{"formula": "MgErIr4", "sg": "F-43m", "xc": "AM05+U", "remark": "another spin order may be lower", "magnetic moment [μB per formula unit]": 3.01}
{"formula": "KIrSe2", "sg": "R-3m", "xc": "r2SCAN", "magnetic moment [μB per formula unit]": 0.00}
{"formula": "Be2(BO3)F", "sg": "R-3c", "xc": "r2SCAN", "magnetic moment [μB per formula unit]": 0.00}
{"formula": "CuAl3O6", "sg": "C2", "xc": "r²SCAN+U", "magnetic moment [μB per formula unit]": 0.00}
{"formula": "Cs2CrF6", "sg": "Fm-3m", "xc": "N12-SX", "magnetic moment [μB per formula unit]": 2.00}
{"formula": "VZn3", "sg": "Fm-3m", "xc": "PBEsol", "remark": "another spin order may be lower", "magnetic moment [μB per formula unit]": 2.18}
{"formula": "Fe2Pd", "sg": "I4/mmm", "xc": "r2SCAN", "magnetic moment [μB per formula unit]": 6.35}
{"formula": "Li2Ni3AlO6", "sg": "C2", "xc": "r²SCAN+U", "magnetic moment [μB per formula unit]": 0.00}
{"formula": "Ba3Cr2O8", "sg": "C2", "xc": "r²SCAN+U", "magnetic moment [μB per formula unit]": 2.00}
{"formula": "KLa4AlTi2O12", "sg": "P4/mmm", "xc": "B3LYP", "magnetic moment [μB per formula unit]": 0.00}
{"formula": "Li2SrHfF8", "sg": "I-4", "xc": "r2SCAN", "magnetic moment [μB per formula unit]": 0.00}
{"formula": "AgCo7", "sg": "P-6m2", "xc": "BEEF-vdW", "remark": "another spin order may be lower", "magnetic moment [μB per formula unit]": 11.59}